{"formula": "Cu2HgGeTe3S", "sg": "Cm", "xc": "r²SCAN+rVV10", "Cu-site V_zz [×10²¹ V/m²]": -2.13, "asymmetry parameter η of the Cu EFG tensor": 0.31, "absolute value of eQV_zz/h at the copper nucleus [MHz]": 11.3, "highest pure quadrupole resonance frequency of copper [MHz]": 5.75, "Ge-site V_zz [×10²¹ V/m²]": 1.27}
{"formula": "Mo3Fe3C", "sg": "Fd-3m", "xc": "DFT (r2SCAN)", "Mo-site V_zz [×10²¹ V/m²]": -6.54, "asymmetry parameter η of the Mo EFG tensor": 0.70, "absolute value of eQV_zz/h at the molybdenum nucleus [MHz]": 3.48, "highest pure quadrupole resonance frequency of molybdenum [MHz]": 0.968, "C-site V_zz [×10²¹ V/m²]": -0.03}
{"formula": "Zr2VPtN", "sg": "P4/mmm", "xc": "DFT (r2SCAN)", "Zr-site V_zz [×10²¹ V/m²]": -11.4, "asymmetry parameter η of the Zr EFG tensor": 0.14, "absolute value of eQV_zz/h at the zirconium nucleus [MHz]": 48.6, "highest pure quadrupole resonance frequency of zirconium [MHz]": 14.5, "V-site V_zz [×10²¹ V/m²]": -10.4, "asymmetry parameter η of the V EFG tensor": 0.00}
{"formula": "C8H8Ag2N6O11Zn", "sg": "P-1", "xc": "r²SCAN+rVV10", "Zn-site V_zz [×10²¹ V/m²]": -2.44, "asymmetry parameter η of the Zn EFG tensor": 0.37, "absolute value of eQV_zz/h at the zinc nucleus [MHz]": 7.20, "highest pure quadrupole resonance frequency of zinc [MHz]": 2.11}